Simulation summary

Task: estimate the r²SCAN+rVV10 result for cubic MgO (100) on rhombohedral CuGaO2 (01-12).
Answer: work of separation 1.59 J/m², shortest distance across 1.98 Å and interface dipole -1.71 eV

Task: estimate the r2SCAN result for CoScSi2 [Immm].
Answer: absorption of a small sphere in water (400 to 700 nm) 12 μm²/μm³ and absorption of a small sphere in water (700 to 1350 nm) 6.1 μm²/μm³

Q: What does r2SCAN give for the Sr3RuC3N3 (11-20) surface [P6_3/m] (outermost layer N, subsurface Sr (out of SrC), N, C (out of SrC), Sr and C)?
A: The outer atoms move out from slab middle (N) is -0.05 Å.

Task: estimate the r2SCAN result for KCs2IF8 [I-4m2].
Answer: energy above hull 65 meV/atom, cohesive energy 3.18 eV/atom, density 4.02 g/cm³ and formation energy with spin-orbit coupling -2.293 eV/atom

Task: estimate the AMSET without the carriers' screening of phonons (r²SCAN's bands fitted to HSE06's, with spin-orbit coupling) result for SnHgLi2Te4 [I-42m].
Answer: Seebeck coefficient with 10¹⁹ electrons per cm³ at 900 K by AMSET -323 μV/K, rate at which polar phonons scatter electrons in the pure crystal at 900 K 169.9 per ps and share of polar phonons in the pure crystal's scattering of electrons at 900 K 93 %

Q: What does r2SCAN give for Ru3CoCe2 [R-3m]?
A: The plasma frequency is 3.11 eV, the rms Fermi velocity is 2.42 ×10⁵ m/s, the resistivity times mean free path is 14.4 ×10⁻¹⁶ Ω m², the lowest plasma frequency is 3.06 eV, the highest plasma frequency is 3.20 eV and the resistivity times mean free path along best axis is 12.6 ×10⁻¹⁶ Ω m².

Q: What does r2SCAN give for MnTa5 [C2/m]?
A: The nearest neighbours (Ta–Mn) is 2.70 Å and the nearest neighbours (Ta–Ta) is 2.78 Å.

Q: What does r²SCAN shifted to the HSE06 gap give for NaSr2IrO6 [P21/c]?
A: The theoretical onset above band gap is 0.07 eV, the onset of direct absorption at 10 per μm is 1.28 eV and the efficiency of an ideal solar cell 0.5 μm thick by direct absorption is 30.5 %.

Q: What does r2SCAN give for NbYbSr2O6 [P2_1/c]?
A: The mean Bader basin volume (Sr) is 16.4 Å³, the mean Bader basin volume (Yb) is 11.8 Å³, the mean Bader basin volume (Nb) is 8.8 Å³ and the mean Bader basin volume (O) is 14.1 Å³.

Q: What does r2SCAN give for Cu3Ca2Si [Cm]?
A: The mean Bader basin volume (Ca) is 13.6 Å³, the mean Bader basin volume (Cu) is 19.9 Å³ and the mean Bader basin volume (Si) is 22.8 Å³.

Task: estimate the r²SCAN+rVV10 result for cubic Pt (110) on orthorhombic TiP2S6 (100).
Answer: shortest distance across 2.18 Å and interface dipole 0.22 eV

Q: What does r2SCAN give for AgSb2O6 [C2/m]?
A: The mean spins with what they induce (Ag) is 0.85 μB.

Q: What does r²SCAN+U give for NiP2O7 [P-1]?
A: The nearest neighbours (P–O) is 1.52 Å and the nearest neighbours (Ni–O) is 1.84 Å.

Task: estimate the dielectric-dependent PBE0 result for the amorphous Sc0.7Al0.3O1.5/InSb heterojunction (remark: a learned potential made the glass; this method failed its lab check).
Answer: theoretical insulator gap 6.298 eV

Q: What does r²SCAN+U give for orthorhombic MnGdO3 (temp. 600 K)?
A: The frequency below which heat is carried (50%) is 67 cm-1 and the frequency below which heat is carried (90%) is 388 cm-1.

Task: estimate the HSE06+D3(BJ) result for AgH4C2N3Se2 [P2_1/c].
Answer: electron effective mass 1.05 m_e